Computed values

With r2SCAN+rVV10, we obtain for a sheet of Ge<sub>3</sub>Bi<sub>3</sub>Sb<sub>2</sub>AsSe<sub>12</sub> (remark: doubtful: it includes the strain energy of another functional's geometry) an enthalpy of mixing from the two-dimensional end members GeBiSbSe<sub>4</sub> and GeBiAsSe<sub>4</sub> of the same structure type of -4.032 meV per atom.